Simulation summary

B2 ZrRu (Pm-3m)
functional: DFT-PBEsol
conventional cell volume (2 atoms): 33.75 Å³

SrHSeBr (P6_3mc)
functional: revTPSS
conventional cell volume (Z = 2): 225.7 Å³
volume per atom: 28.21 Å³

BaNbNO2 (P4mm)
functional: optB88-vdW
conventional cell volume (5 atoms): 74.25 Å³

TaVS5 (C2/m)
functional: DFT-PBE
conventional cell volume (28 atoms): 819.0 Å³

Fe10CoPd (C2/m)
functional: DFT-r2SCAN
conventional cell volume: 289.5 Å³
number of formula units Z: 2
volume per atom: 12.06 Å³

L10-ordered MnGa
functional: PET-OMat-S (machine-learned potential)
conventional cell volume (Z = 1): 26.95 Å³

VNi5 (F-43m)
functional: DFT-PBEsol
conventional cell volume (24 atoms): 263.3 Å³

CoGaSn (F-43m)
functional: DFT-r2SCAN
conventional cell volume: 203.2 Å³
number of formula units Z: 4

LaCuOTe (P4/nmm)
functional: r²SCAN+D4
conventional cell volume (8 atoms): 161.5 Å³
volume per atom: 20.19 Å³

IrNiGe2 (Pmn21)
functional: DFT-PBE
conventional cell volume (Z = 2): 119.8 Å³
volume per atom: 14.97 Å³

Ga3Al4Sb7 (R3m)
functional: DFT-PBEsol
conventional cell volume (hexagonal axes): 1214 Å³
number of formula units Z: 3

Cu5As (P-62m)
functional: DFT-r2SCAN
conventional cell volume (6 atoms): 73.68 Å³